Computed values

formula  space group  theory  electronic density of states at the Fermi level N(EF) [per eV per atom]
Ti6ON  P-31c  r2SCAN  0.48
plutonium manganese germanide PuMnGe  P63/mmc  r2SCAN  1.37
hafnium molybdenum silicide HfMoSi  Pnma  r2SCAN  0.38
Ca3Pd3Pt intermetallic  Cmcm  r2SCAN  0.42
Ba3YIn4  P4/mmm  r2SCAN  0.61
Cu2Au2Ga  C2/c  r2SCAN  0.26
magnesium silicide Mg9Si5  R-3c  r2SCAN  0.041
La3CoNi intermetallic  C2/m  r2SCAN  0.84
Au2CuAl  C2/m  r2SCAN  0.25
Pd5AuP  P4/mmm  r2SCAN  0.43
tantalum molybdenum carbide Ta2Mo2C3  C2/m  r2SCAN  0.40
IrAu4Zn5 intermetallic  P4/mmm  r2SCAN  0.24
Ni3Cu intermetallic  I4/mmm  r2SCAN  0.85
lanthanum ruthenium silicide La2Ru3Si5  P4/mnc  r2SCAN  0.40
MgAu2 intermetallic  Cmcm  r2SCAN  0.25
Sr2NiO3Cl  P4/nmm  r²SCAN+U  0.19
Ti3Nb2In3 intermetallic  Immm  r2SCAN  0.58
Nb2CrFe intermetallic  Fm-3m  r2SCAN  0.50
strontium iridium copper silicide Sr2Ir2CuSi3  Amm2  r2SCAN  0.42
barium gold aluminum silicide BaAu4Al8Si  I4/mmm  r2SCAN  0.24
La3Cu8Ga3 intermetallic  C2/m  r2SCAN  0.51
MgCr2Al10  Cmcm  r2SCAN  0.38
Mg4PdSn intermetallic  C2/c  r2SCAN  0.33
Y3Ir7Ga2  R-3m  r2SCAN  0.58